Computed values

According to r²SCAN, SrRhIrP₂ (I4̄m2, No. 119) has a mean Bader charge (Sr) of 1.43 e, a mean Bader charge (Rh) of -0.17 e, a mean Bader charge (Ir) of -0.46 e and a mean Bader charge (P) of -0.40 e. According to r²SCAN, Sc₂AgIn₅ (Pbam, No. 55) has a mean Bader charge (Sc) of 1.39 e, a mean Bader charge (Ag) of -0.61 e and a mean Bader charge (In) of -0.44 e. According to r²SCAN, Zr₃CSe₃ (P2₁/m, No. 11) has a mean Bader charge (Zr) of 1.85 e, a mean Bader charge (C) of -2.23 e and a mean Bader charge (Se) of -1.10 e. According to r²SCAN, BaGaPaO₅ (C2/c, No. 15) has a mean Bader charge (Ba) of 1.63 e, a mean Bader charge (Ga) of 1.92 e, a mean Bader charge (Pa) of 2.98 e and a mean Bader charge (O) of -1.31 e. At the r²SCAN level, RuPd₂In₃ (P4/mmm, No. 123) shows a mean Bader charge (Ru) of -0.64 e, a mean Bader charge (Pd) of -0.60 e and a mean Bader charge (In) of 0.61 e. At the r²SCAN level, ScZrPt₂Sn₂ (R3m, No. 160) shows a mean Bader charge (Sc) of 1.67 e, a mean Bader charge (Zr) of 1.78 e, a mean Bader charge (Pt) of -1.87 e and a mean Bader charge (Sn) of 0.14 e. According to r²SCAN, Ca₄Ag₃Ga (Pmm2, No. 25) has a mean Bader charge (Ca) of 1.34 e, a mean Bader charge (Ag) of -1.35 e and a mean Bader charge (Ga) of -1.32 e. According to r²SCAN, Hf2Ga3Al (Cmmm) has a mean Bader charge (Hf) of 1.14 e, a mean Bader charge (Ga) of -0.80 e and a mean Bader charge (Al) of 0.14 e. According to r²SCAN, La₅Sc₄In₄ (I4/m, No. 87) has a mean Bader charge (La) of 1.07 e, a mean Bader charge (Sc) of 0.96 e and a mean Bader charge (In) of -2.23 e. At the r2SCAN+rVV10 level, TlSeS (C2, No. 5) shows a mean Bader charge (Tl) of 0.56 e, a mean Bader charge (Se) of -0.33 e and a mean Bader charge (S) of -0.24 e. According to r²SCAN, Sr3Sc2IrO9 (P-3m1) has a mean Bader charge (Sr) of 1.64 e, a mean Bader charge (Sc) of 2.06 e, a mean Bader charge (Ir) of 2.31 e and a mean Bader charge (O) of -1.26 e. According to r²SCAN, ScTi₂Sn (Cmcm, No. 63) has a mean Bader charge (Sc) of 1.47 e and a mean Bader charge (Sn) of -2.06 e. At the r²SCAN level, Mg6RhGa12 (R-3) shows a mean Bader charge (Mg) of 1.56 e, a mean Bader charge (Rh) of -1.42 e and a mean Bader charge (Ga) of -0.66 e. According to r2SCAN+rVV10, PuBr₂Cl₆ (C2/c, No. 15) has a mean Bader charge (Pu) of 2.23 e, a mean Bader charge (Br) of 0.20 e and a mean Bader charge (Cl) of -0.44 e. According to r²SCAN, LaY₃Co (C2/m, No. 12) has a mean Bader charge (La) of 0.36 e, a mean Bader charge (Y) of 0.70 e and a mean Bader charge (Co) of -2.47 e. According to r2SCAN+rVV10, bismuth arsenide (Fm3̄m, No. 225) has a mean Bader charge (Bi) of 0.70 e and a mean Bader charge (As) of -0.70 e. At the r²SCAN level, Li2EuGeO2S2 (C2) shows a mean Bader charge (Li) of 0.90 e, a mean Bader charge (Eu) of 1.55 e, a mean Bader charge (Ge) of 1.92 e, a mean Bader charge (O) of -1.43 e and a mean Bader charge (S) of -1.20 e. At the r2SCAN+U level, monoclinic double perovskite Lu₂NiMnO₆ shows a mean Bader charge (Lu) of 2.22 e, a mean Bader charge (Ni) of 1.33 e, a mean Bader charge (Mn) of 1.98 e and a mean Bader charge (O) of -1.29 e. According to r²SCAN, Cu₂TiGa (F4̄3m, No. 216) has a mean Bader charge (Cu) of -0.40 e, a mean Bader charge (Ti) of 1.28 e and a mean Bader charge (Ga) of -0.48 e. At the r²SCAN level, CdIrAsO₆ (P3̄1c, No. 163) shows a mean Bader charge (Cd) of 1.45 e, a mean Bader charge (Ir) of 2.05 e, a mean Bader charge (As) of 2.80 e and a mean Bader charge (O) of -1.05 e. At the r2SCAN+U level, ferrous pyrophosphate (P2₁/c, No. 14) shows a mean Bader charge (Fe) of 1.56 e, a mean Bader charge (P) of 3.89 e and a mean Bader charge (O) of -1.56 e. At the r²SCAN level, Ti2CrIr2AuAl2 (P-4m2) shows a mean Bader charge (Ti) of 1.44 e, a mean Bader charge (Cr) of -0.01 e, a mean Bader charge (Ir) of -2.61 e, a mean Bader charge (Au) of -1.34 e and a mean Bader charge (Al) of 1.84 e. At the r2SCAN+rVV10 level, Sr2HfTe4 (Pbam) shows a mean Bader charge (Sr) of 1.47 e, a mean Bader charge (Hf) of 1.92 e and a mean Bader charge (Te) of -1.22 e. According to r²SCAN, YPd (Pm3̄m, No. 221) has a mean Bader charge (Y) of 1.65 e and a mean Bader charge (Pd) of -1.65 e. At the r²SCAN level, Sr₆Pt(CN₂)₂N₃ (P2₁2₁2, No. 18) shows a mean Bader charge (Sr) of 1.48 e, a mean Bader charge (Pt) of -0.39 e, a mean Bader charge (C) of 1.58 e and a mean Bader charge (N) of -1.66 e. According to r²SCAN, YPd₅P₂ (Immm, No. 71) has a mean Bader charge (Y) of 1.87 e, a mean Bader charge (Pd) of -0.25 e and a mean Bader charge (P) of -0.30 e. At the r²SCAN level, ScFeNiSi₂ (I4̄m2, No. 119) shows a mean Bader charge (Sc) of 1.64 e, a mean Bader charge (Fe) of -0.40 e, a mean Bader charge (Ni) of -0.70 e and a mean Bader charge (Si) of -0.27 e. According to r²SCAN, Sc₇Ni₂S₂ (Imm2, No. 44) has a mean Bader charge (Sc) of 1.28 e, a mean Bader charge (Ni) of -2.79 e and a mean Bader charge (S) of -1.70 e. According to r2SCAN+rVV10, Na₂LaBiSe₄ (P2/m, No. 10) has a mean Bader charge (Na) of 0.86 e, a mean Bader charge (La) of 1.84 e, a mean Bader charge (Bi) of 1.19 e and a mean Bader charge (Se) of -1.19 e. At the r²SCAN level, YbCu₂Ge₂ (I4/mmm, No. 139) shows a mean Bader charge (Yb) of 1.46 e, a mean Bader charge (Cu) of -0.14 e and a mean Bader charge (Ge) of -0.59 e. At the r2SCAN+rVV10 level, LaCeO₂Br₂ (P4mm, No. 99) shows a mean Bader charge (La) of 2.09 e, a mean Bader charge (Ce) of 2.07 e, a mean Bader charge (O) of -1.34 e and a mean Bader charge (Br) of -0.75 e. According to r2SCAN+rVV10, Sr₃Cu₂Sb₄ (C2/m, No. 12) has a mean Bader charge (Sr) of 1.42 e, a mean Bader charge (Cu) of -0.24 e and a mean Bader charge (Sb) of -0.94 e.